{"compound": "KNi(CO3)2", "space_group": "R-3", "method": "r2SCAN meta-GGA", "Curie point Tc [K]": 43, "mean-field ordering temperature [K]": 74, "Weiss temperature [K]": 74, "bandwidth of the spin-wave dispersion [meV]": 52}
{"compound": "K4NaMg3F12", "space_group": "Im-3m", "method": "r2SCAN meta-GGA", "Curie point Tc [K]": 41, "mean-field ordering temperature [K]": 58, "Weiss temperature [K]": 54, "bandwidth of the spin-wave dispersion [meV]": 617}
{"compound": "Sr3RhTi2O9", "space_group": "P4/mmm", "method": "r2SCAN meta-GGA", "Curie point Tc [K]": 280, "mean-field ordering temperature [K]": 699, "Weiss temperature [K]": 699, "bandwidth of the spin-wave dispersion [meV]": 738}
{"compound": "MgMnV4O12", "space_group": "P1", "method": "r2SCAN+U", "Curie point Tc [K]": 43, "mean-field ordering temperature [K]": 102, "Weiss temperature [K]": 50, "bandwidth of the spin-wave dispersion [meV]": 66, "spin-wave stiffness constant D [meV Å²]": 28, "exchange stiffness constant [pJ/m]": 0.29}